DFT results

r2SCAN+rVV10 run on Pm-3m LaZn(110) on I4/mmm Ba2HfS4(001) finished: shortest film–substrate distance = 2.44 Å, potential step due to the interface dipole = 0.709 eV
r2SCAN+rVV10 run on Fd3̄m LaRh₂(100)/Pa3̄ RuS₂(100) finished: shortest film–substrate distance = 2.25 Å, potential step due to the interface dipole = -1.28 eV
r2SCAN+rVV10 run on Pm-3m MgAu(110) on P4/nmm SmSF(001) finished: shortest film–substrate distance = 2.51 Å, potential step due to the interface dipole = -0.690 eV
r2SCAN+rVV10 run on I4/mmm ZrAl₃(001)/P6₃/mmc LaSeF(101̄0) finished: shortest film–substrate distance = 2.07 Å, potential step due to the interface dipole = 0.78 eV
r2SCAN+rVV10 run on Pbcn W₂C(101)/Pbam PbZrO₃(011) finished: shortest film–substrate distance = 1.91 Å, potential step due to the interface dipole = -0.0800 eV
r2SCAN+rVV10 run on P63/mmc Cd(0001) on I4/mmm Ba4As2O(101) finished: shortest film–substrate distance = 2.67 Å, potential step due to the interface dipole = 1.87 eV
r2SCAN+rVV10 run on P4/mmm TiAl(001) on Pnna GeAsSe(001) finished: shortest film–substrate distance = 2.45 Å, potential step due to the interface dipole = -0.20 eV
r2SCAN+rVV10 run on Fm3̄m Ag(100)/I4₁/amd LuPO₄(110) finished: shortest film–substrate distance = 2.42 Å, potential step due to the interface dipole = 0.158 eV